Hg5ZnS5Se [P2] by Stillinger-Weber (force field) -> volume of the conventional unit cell 295.9 Å³, number of formula units Z 1
rhombohedral AlGaIn2O6 [R3] by DFT (PBEsol) -> volume of the conventional unit cell (hexagonal axes) 326.7 Å³, number of formula units Z 3
Ba$_{4}$Ga$_{5}$LiSe$_{12}$ [P-42$_{1}$c] by HSE06+D3 -> volume of the conventional unit cell 1164 Å³, number of formula units Z 2, volume per atom 26.45 Å³
Bi$_{4}$O$_{4}$Se$_{3}$ [Amm2] by HSE06 hybrid DFT -> volume of the conventional unit cell (22 atoms) 433.5 Å³
C$_{16}$GeSi$_{15}$ [I-43m] by HSE06 hybrid DFT -> volume of the conventional unit cell 664.3 Å³, number of formula units Z 2
TiV2TaC4 [R3m] by PET-OMat-S (machine-learned potential) -> volume of the conventional unit cell (hexagonal axes) 236.9 Å³, number of atoms in the cell 24
CsF$_{6}$HgZn [P4$_{2}$/mmc] by r2SCAN meta-GGA -> volume of the conventional unit cell 302.6 Å³, number of formula units Z 2, volume per atom 16.81 Å³
Bi2Sb4S3Te6 [Cm] by r2SCAN+D3(BJ) -> volume of the conventional unit cell (30 atoms) 921.8 Å³
Fe$_{5}$Ni$_{2}$Pd$_{2}$Pt [P4mm] by PET-OMat-S (machine-learned potential) -> volume of the conventional unit cell 125.6 Å³, number of formula units Z 1
Ba$_{2}$NiRuTe$_{6}$ [P-1] by r2SCAN meta-GGA -> volume of the conventional unit cell 320.9 Å³, number of formula units Z 1, volume per atom 32.09 Å³
ordered InSe$_{0.5}$S$_{0.5}$ [Cm] by PBE+D3(BJ) -> volume of the conventional unit cell 660.7 Å³, number of atoms in the cell 24, volume per atom 27.53 Å³
ordered Mg$_{0.5}$Zn$_{0.5}$O [Cm] by rigid-ion Morse (force field) -> volume of the conventional unit cell 189.5 Å³, number of atoms in the cell 16, volume per atom 11.84 Å³
NaLuHgF6 [P-3] by PBE0 -> volume of the conventional unit cell (18 atoms) 220.5 Å³
Ga$_{6}$HfSc$_{5}$ [Immm] by r2SCAN meta-GGA -> volume of the conventional unit cell (24 atoms) 444.7 Å³, volume per atom 18.53 Å³
B$_{4}$LiMn [P6/mmm] by r2SCAN meta-GGA -> volume of the conventional unit cell (Z = 1) 50.52 Å³
AsNbP$_{2}$Ta$_{2}$ [Amm2] by r2SCAN+D3(BJ)-ATM -> volume of the conventional unit cell 194.8 Å³, number of atoms in the cell 12, volume per atom 16.23 Å³